First-principles data

hexagonal Ta2CB (P-6m2); DFT-LDA; volume of the unit cell: 52.70 Å³; number of atoms in the cell: 4
tetragonal GaInCa2N2 (P4mm); r2SCAN meta-GGA; volume of the unit cell (6 atoms): 102.6 Å³; volume per atom: 17.10 Å³
hexagonal TlSr2AsI2 (P-6m2); r2SCAN meta-GGA; volume of the unit cell (6 atoms): 229.9 Å³
tetragonal Nb3TaHf4N4 (I4mm); HSE06 hybrid DFT; volume of the unit cell: 337.3 Å³; number of atoms in the cell: 24; volume per atom: 14.05 Å³
tetragonal PtPd2FeMn (I4_1/amd); r2SCAN meta-GGA; volume of the unit cell: 577.2 Å³; number of formula units Z: 8
cubic Zn4TeSe3 (P-43m); DFT (PBEsol); volume of the unit cell: 189.6 Å³; number of formula units Z: 1
tetragonal OsVSb3 (P-4c2); r2SCAN meta-GGA; volume of the unit cell: 400.0 Å³; number of atoms in the cell: 20
AlAgTe2 (P-421m); DFT-LDA; volume of the unit cell (Z = 2): 196.6 Å³
orthorhombic K2O2 (Cmce); PET-OMATPES (a learned potential that was trained on r2SCAN), at its own relaxed structure and not DFT's; volume of the unit cell (Z = 4): 303.0 Å³
monoclinic Sc2AgCuS3Te (Cm); r2SCAN meta-GGA; volume of the unit cell (16 atoms): 391.0 Å³
PtAu (P-6m2); r2SCAN meta-GGA; volume of the unit cell (2 atoms): 32.86 Å³
α-cristobalite GeO2; DFT (PBEsol); volume of the unit cell: 177.0 Å³; number of formula units Z: 4